When hexagonal FLaO3Si (space group P-62c, no. 190) is calculated with r2SCAN, the shear modulus is 47 GPa and the modulus of elasticity in tension is 124 GPa.
When SrLa3Ru (space group Pm-3m) is calculated with r2SCAN, the shear modulus is 15.4 GPa, the modulus of elasticity in tension is 40.6 GPa, the Poisson ratio is 0.32, the theoretical density is 5.38 g cm⁻³, the bulk modulus (K) is 36.7 GPa and the elastic anisotropy (universal index) is 0.00.